Ti2Pt2Cu2InAl (P-4m2)
functional: r²SCAN
states at the Fermi level: 0.42 per eV per atom

amorphous (SiO2)0.75(La2O3)0.25
functional: r2SCAN+rVV10
remark: a learned potential made the glass
density: 4.252 g/cm³
Young's modulus: 69.821 GPa
mean coordination of the cations: 5.348
mean bond length: 2.123 Å
formation energy: -3.320 eV/atom

Ru2Ni (I4/mmm)
functional: SOGGA
lowest optical phonon at the zone centre (negative if imaginary): 184.2 cm⁻¹

La2Rh3IrSi4 (P-4m2)
functional: r²SCAN
field gradient Vzz (La): -6.67 ×10²¹ V/m²
field gradient's asymmetry (La): 0.13
quadrupole coupling size (La): 33.2 MHz
highest NQR line (La): 7.11 MHz

C28H22N2O18Sm2 (P-1)
functional: r2SCAN+rVV10
remark: 4f levels left out
gap slope with pressure: -7.1 meV/GPa
theoretical gap slope with log volume: 0.19 eV
theoretical least direct gap slope with log volume: -0.22 eV
hydrostatic bulk modulus: 27.1 GPa

Na3Fe(CO3)(PO4) (P21/m), (010) surface, ending in half a plane of Na over O, from the bulk band edges
functional: r2SCAN+U
surface electron affinity: 0.27 eV

TlSrFCl2 (P2_1/m)
functional: rVV10
lowest optical phonon at the zone centre (negative if imaginary): 30.00 cm⁻¹

1T-PtS2, neutral platinum vacancy, Pt-rich
functional: r2SCAN+rVV10
change of net moment: 0.0 μB